{"compound": "Ag2HgSiS4", "space_group": "No. 31", "method": "r²SCAN", "EPC constant λ at a p-type doping level of 0.1 holes/atom (r2SCAN)": 0.61, "Allen–Dynes log-average phonon frequency (0.1 holes/atom, r2SCAN) [meV]": 5.9, "r2SCAN superconducting transition temperature from anisotropic theory with 0.1 holes per atom [K]": 1.4, "r2SCAN Tc for p-type doping of 0.1 holes per atom [K]": 1.3}